Calculated properties

Calculations on YPd<sub>2</sub>Al (P6<sub>3</sub>/mmc) (+1.12% shear strain between [11-20] and [1-100]) with DFT (r2SCAN) yield a density of states within about 0.2 eV of the Fermi energy of 0.547 states/eV per atom, an E(ε) − E(0) of 0.243 meV atom⁻¹ and a shearing stress of 0.374 GPa.